r²SCAN+U and HSE06 predicts that CaYMo₂O₈ in I4̄, no. 82 has a static dielectric constant of 15.0.

GGA-PBEsol predicts that LiScSSe in Cc, no. 9 has a static dielectric constant of 7.9.

GGA-PBEsol predicts that Na₂SiMoN₄ in I4̄, no. 82 has a static dielectric constant of 12.6.

r²SCAN predicts that Ag₂Au₂SnPbO₄ in C2, no. 5 ((001) biaxial strain, ε = -0.5%) (remark: doubtful) has a static dielectric constant of 14.5.

GGA-PBEsol predicts that CaMg₂P₂O₈ in P3̄, no. 147 (constrained to the SrMg₂P₂O₈ lattice) has a static dielectric constant of 7.7.

GGA-PBEsol predicts that zinc-blende magnesium selenide in F4̄3m, no. 216 ((111) biaxial strain, ε = +1.2%) has a static dielectric constant of 7.3.

r²SCAN predicts that Mg₂CdZnSe₄ in Cm, no. 8 ((001) biaxial strain, ε = -1.6%) has a static dielectric constant of 8.0.

r²SCAN predicts that YCuW₂O₈ in P1̄, no. 2 has a static dielectric constant of 17.2.

GGA-PBEsol gives Li2BaSe2 in P-3m1 a static dielectric constant of 10.4.

r²SCAN gives zinc selenide in P6₃mc, no. 186 a static dielectric constant of 9.4. Experiment gives ZnSe (phase not stated) a static permittivity of 8.8 (linear extrapolation to 0 K from data above 100 K).

r²SCANh gives MgHgSnSiP₄ in I4̄, no. 82 a static dielectric constant of 12.7.

r²SCAN+U and HSE06 gives K₃Mn₂F₇ in I4/mmm, no. 139 a static dielectric constant of 10.4.

r²SCAN gives Cd₄ZnS₄Se in R3m, no. 160 (under biaxial strain of +3.6% in the (0001) plane, other dimensions fixed) a static dielectric constant of 10.5.

r²SCAN+rVV10 gives Cs₂W₃O₉(TeO₃) in P6₃, no. 173 a static dielectric constant of 21.3.

r²SCAN and r²SCAN+rVV10 predicts that Sr₅As₃F in I4/mcm, no. 140 has a static dielectric constant of 24.0.

PBEsol+U gives CrWO₄ in Cmmm, no. 65 a static dielectric constant of 21.7.

r²SCAN gives Sc2S3 in Fddd a static dielectric constant of 19.6.

GGA-PBEsol predicts that LaYO₄ in P1, no. 1 (under biaxial strain of +4.5% in the (010) plane, other dimensions fixed) has a static dielectric constant of 22.5.

r²SCAN gives Ga₂AlAs₂P in Cm, no. 8 a static dielectric constant of 11.5.

r²SCAN gives Bi₁₄Mo₅O₃₆ in C2, no. 5 a static dielectric constant of 37.3.

r²SCAN predicts that Pb₂TeO₅ in C2/c, no. 15 has a static dielectric constant of 26.3.

r²SCAN predicts that BeZn₃S₂Se₂ in Cmm2, no. 35 (under biaxial strain of +1% in the (001) plane, other dimensions fixed) has a static dielectric constant of 9.0.

r²SCAN and r²SCAN+rVV10 predicts that HgZnSe₂ in Pmn2₁, no. 31 has a static dielectric constant of 15.6.

GGA-PBEsol predicts that Na₂Li₂SSe in P4mm, no. 99 has a static dielectric constant of 9.6.